Crystal	Space group	System	Functional	Remark	Result
MnTiVSe4	Cm	at 600 K	DFT-r2SCAN	-	phonon frequency at 50% of cumulative κ_lat (grain size 100 nm) 59 1/cm; phonon frequency at 90% of cumulative κ_lat (grain size 100 nm) 134 1/cm
HfZrO₄ (hafnium zirconate)	Pc	Zr-site vacancy next to a Si-on-Hf substitution, an ordered alloy	DFT-HSE06	Si_Hf–v_Zr(-4) may not be converged; Si_Hf–v_Zr can rearrange into a lower defect	metastable charge-state transition level (3−/4−) referenced to the VBM 1.51 eV; metastable charge-state transition level (3−/4−) under the CBM 4.07 eV
CoNi₂Se₆	C2/m	-	r2SCAN+rVV10	-	real dielectric function ε1(633 nm) 1.0; imaginary part of the dielectric function at 633 nm 18
Tb4CoCd	F-43m	-	DFT-r2SCAN	-	principal EFG component Vzz at the Co site 5.75 ×10²¹ V/m²; cobalt electric field gradient (EFG) asymmetry parameter 0.00; magnitude of CQ(Co) 58.4 MHz; highest Co NQR frequency 12.5 MHz; principal EFG component Vzz at the Cd site 0.69 ×10²¹ V/m²; cadmium electric field gradient (EFG) asymmetry parameter 0.00
Zn₄PdCu₂	I4/mmm	-	optB86b-vdW	-	cell volume per atom 14.7 Å^3/atom
Zn₃CdBe₄Te₈	P3m1	-	DFT-PBEsol	-	lowest Γ-point phonon frequency excluding acoustic modes (imaginary reported as negative) 21.89 1/cm; relative permittivity εr (electronic contribution, averaged over directions) 8.110; direction-averaged lattice contribution to the thermal conductivity at room temperature 8.925 W/(m K); lattice thermal conductivity perpendicular to the c axis at room temperature 10.68 W/(m K); c-axis lattice thermal conductivity at room temperature 5.412 W/(m K); isotopically pure lattice thermal conductivity κ_pure at room temperature, averaged over x, y and z 9.527 W/(m K)
Mn₈Co₄Cd₃LiS₁₆	P4̄m2	double counting: fixed, kelvin: 600	r2SCAN+DMFT at 600 K with a fixed double counting	-	magnetic-ion character at the poorer band edge in DMFT, set to 0 if gapless or if a wide band determines the gap 0.00 %
InZn₂La₂	Cmmm	-	DFT-r2SCAN	-	real dielectric function ε1(633 nm) -2.0; imaginary part of the dielectric function at 633 nm 21